DFT results

[vdW-DF3-opt1] KNi2Se2 (I4/mmm, No. 139): volume of the unit cell = 191.6 Å³, number of atoms in the cell = 10
[BLYP] low-temperature GeS2 (Fdd2, No. 43) (remark: it relaxed far from the starting structure): cell volume (Z = 24) = 2340 Å³, volume per atom = 32.50 Å³
[vdW-DF-cx] LaPtAs (Cmcm): conventional cell volume = 266.3 Å³, number of formula units Z = 4
[PBE] Ga2PAs (Cm, No. 8): volume of the conventional unit cell = 355.5 Å³, number of formula units Z = 4
[PBEsol] AgSb2Sn (P4mm): cell volume V = 94.83 Å³, number of atoms in the cell = 4, volume per atom = 23.71 Å³
[r2SCAN] SrPtAu (Imma, No. 74): unit cell volume = 253.6 Å³, number of formula units Z = 4
[HSE06] Mg2BiN (R-3m): conventional cell volume (hexagonal axes, 12 atoms) = 209.1 Å³
[r2SCAN+rVV10] Na2Cd2Se2S (C2/m, No. 12): volume of the unit cell (Z = 2) = 365.8 Å³
[r2SCAN] BaSmIr (P4/nmm): volume of the unit cell (Z = 2) = 182.3 Å³
[PBEsol] In3AlO6 (Cm): unit cell volume = 254.1 Å³, number of formula units Z = 2
[PET-OMat-S (machine-learned potential)] In3GaAs4 (P-43m, No. 215): cell volume V (8 atoms) = 225.1 Å³
[optPBE-vdW] MoOBr4 (I4, No. 79): cell volume = 330.6 Å³, number of atoms in the cell = 12